Crystal	Space group	Method	Remark	Result
triclinic FeNi$_4$Pt$_7$	P-1	r2SCAN meta-GGA	-	electronic density of states at the Fermi level N(E$_F$) 0.82 per eV per atom
trigonal BaLaPd$_2$Sb$_2$	P-3m1	r2SCAN+rVV10	metallic, and in good metals electrons carry most of the heat	electronic thermal conductivity at 300 K from the Wiedemann–Franz law (r2SCAN) 28 W m-1 K-1; ratio of bulk modulus to shear modulus 2.45; compressional wave velocity 3.86 km s⁻¹; S-wave velocity V$_S$ 1.98 km s⁻¹; Debye sound velocity v$_D$ 2.22 km s⁻¹; Debye temperature 219 K; glass limit of κ$_{lat}$ 0.48 W m-1 K-1